First-principles data

Hf3N4 (C2/m), interstitial N | r2SCAN with HSE06 band edges (remark: further charges may be stable) | transition level below conduction band (+3/+2): 1.51 eV | transition level above valence band (+2/+1): 0.87 eV | transition level below conduction band (+2/+1): 1.01 eV | transition level above valence band (+1/0): 0.92 eV | transition level below conduction band (+1/0): 0.96 eV